Calculated properties

Crystal & Symmetry & Functional & Unit cell volume (9 atoms) [Å³] \\
\hline
TiO2 & P3221 & rigid-ion Morse (force field) & 172.7 \\